DFT results

With PET-OMAD-S (machine-learned potential), we obtain for thortveitite-type Sc<sub>2</sub>Si<sub>2</sub>O<sub>7</sub> a volume of the unit cell (Z = 2) of 252.5 Å³.
With PBEsol, we obtain for SrCaTiSnO<sub>6</sub> (space group Pmmm, No. 47) a volume of the unit cell of 123.8 Å³ and a number of formula units Z of 1.
Calculations on Sm2IrAg (space group P21/m) with PBEsol yield a volume of the unit cell of 187.8 Å³ and a number of formula units Z of 2.
With PBEsol, we obtain for NaIr<sub>2</sub>Si<sub>2</sub> (space group I4/mmm, No. 139) a volume of the unit cell of 161.3 Å³ and a number of atoms in the cell of 10.